- As1 Cu2 [P4/nmm, no. 129]: LDA volume of the unit cell (6 atoms) 80.89 Å³, volume per atom 13.48 Å³
- Ge1 Ir3 La4 [Pmm2, no. 25]: MACE-MPA-0 (machine-learned potential) volume of the unit cell 198.7 Å³, number of atoms in the cell 8, volume per atom 24.84 Å³
- As1 Hf4 Te5 [C2/m, no. 12]: r²SCAN+rVV10 volume of the unit cell 531.0 Å³, number of formula units Z 2, volume per atom 26.55 Å³
- K1 Ni1 O2 [P41212, no. 92]: r2SCAN volume of the unit cell (16 atoms) 242.1 Å³
- Ag1 Ge3 Pd4 Sr2 [P-4m2, no. 115]: r2SCAN volume of the unit cell (10 atoms) 201.4 Å³
- CsHgScSe3 [Pnma]: r²SCAN+rVV10 volume of the unit cell (Z = 4) 714.2 Å³, volume per atom 29.76 Å³
- Fe3 Ho1 Si7 [R-3c, no. 167]: PBE volume of the unit cell (hexagonal axes, Z = 6) 893.0 Å³
- Cl1 Cs1 F1 [I4/mmm, no. 139]: PET-MAD-S 1.6 (machine-learned potential) volume of the unit cell 345.2 Å³, number of formula units Z 4, volume per atom 28.77 Å³
- PdNi2Ge4 [R-3m]: r²SCAN+rVV10 volume of the unit cell (hexagonal axes, 21 atoms) 315.5 Å³
- spinel zinc chromite: LAK volume of the unit cell 594.7 Å³, number of atoms in the cell 56
- niobium dinitride [P-3m1, no. 164]: r2SCAN volume of the unit cell (Z = 2) 64.38 Å³, volume per atom 10.73 Å³
- Na2UF6 [P4/nmm]: r²SCAN+U volume of the unit cell 245.5 Å³, number of atoms in the cell 18
- In1 S3 Si1 [P-31m, no. 162]: r²SCAN+rVV10 volume of the unit cell (Z = 2) 218.1 Å³
- Au1 Ga1 Mg1 Sr1 [R3m, no. 160]: r²SCAN+SOC volume of the unit cell (hexagonal axes, 12 atoms) 305.6 Å³
- CuAu-ordered Ga2SbAs [P-4m2, no. 115]: RPBE+SOC volume of the unit cell 110.8 Å³, number of atoms in the cell 4
- CdGa4P4S [R3m]: r2SCAN volume of the unit cell (hexagonal axes, Z = 3) 632.9 Å³
- Ba1 O8 Pu1 Te2 [C2/m, no. 12]: r²SCAN+rVV10 volume of the unit cell 400.8 Å³, number of formula units Z 2
- Gd4SiS3 [R-3m]: r2SCAN volume of the unit cell (hexagonal axes) 552.5 Å³, number of formula units Z 3
- Mg1 O2 Sn1 [P4mm, no. 99]: LDA volume of the unit cell (4 atoms) 66.54 Å³
- O6 Sb1 Sn1 Ta1 [C2, no. 5]: MACE-MPA-0 (machine-learned potential) volume of the unit cell 487.5 Å³, number of atoms in the cell 36
- Ir1 Ta1 [Cmcm, no. 63]: PET-OMat-S (machine-learned potential) volume of the unit cell (8 atoms) 133.1 Å³
- LiCa2RuO6 [I4/m]: SevenNet-0 (machine-learned potential) volume of the unit cell 227.4 Å³, number of formula units Z 2
- O6 Se2 Te1 [P21/c, no. 14]: r²SCAN+rVV10 volume of the unit cell (18 atoms) 284.6 Å³
- C1 Ge2 O6 [C222, no. 21]: r²SCAN+rVV10 volume of the unit cell 232.2 Å³, number of atoms in the cell 18